Simulation summary

CaMnAsH in #129; DFT (PBEsol); volume of the unit cell (Z = 2): 116.9 Å³
Cd4MnSe2Te3 in Imm2; DFT (r2SCAN) (remark: not the ground state); volume of the unit cell (Z = 2): 638.4 Å³
C$_{10}$H$_{10}$Cl$_2$HgN$_6$O$_2$ in #2; r2SCAN+D3(BJ)-ATM; volume of the unit cell (Z = 1): 341.9 Å³; volume per atom: 11.03 Å³
Pb2(VO)3(SeO3)5 in Pnma; PBE+D3 (remark: D3 may have made this false); volume of the unit cell (Z = 4): 1661 Å³
Ag$_2$BiPO$_6$ in #12; DFT (r2SCAN); volume of the unit cell (Z = 4): 552.4 Å³
scandium vanadium oxide Sc$_2$VO$_5$ in #1; r2SCAN+U; volume of the unit cell: 440.8 Å³; number of formula units Z: 5
Al2Cu in P4/mmm; MACE-MPA-0 (machine-learned potential); volume of the unit cell: 49.87 Å³; number of atoms in the cell: 3
B1 YBi; DFT (LDA); volume of the unit cell (8 atoms): 233.9 Å³; volume per atom: 29.24 Å³
hexagonal diamond Si in P63/mmc; SevenNet-0 (machine-learned potential); volume of the unit cell (4 atoms): 82.05 Å³
Ti-Tc compound TiTc$_5$ in #189; DFT (r2SCAN); volume of the unit cell: 87.00 Å³; number of formula units Z: 1
Mo$_4$SSe$_6$Te in #8; rev-vdW-DF2; volume of the unit cell: 500.0 Å³; number of atoms in the cell: 24; volume per atom: 20.83 Å³
V-Cr-Fe compound VCr$_7$Fe in #42; DFT (PBEsol); volume of the unit cell (36 atoms): 403.4 Å³; volume per atom: 11.21 Å³
Ta2V2CN3 in Pm; DFT (PBEsol); volume of the unit cell (Z = 1): 77.80 Å³
chalcopyrite AgGaTe$_2$; DFT (PBEsol); volume of the unit cell: 477.3 Å³; number of atoms in the cell: 16
Hf₂MoTiO₈ in P-4m2; PET-OMat-S (machine-learned potential); volume of the unit cell (Z = 1): 128.7 Å³
Mn-Al compound Mn$_2$Al in #139; DFT (r2SCAN); volume of the unit cell (Z = 2): 81.06 Å³; volume per atom: 13.51 Å³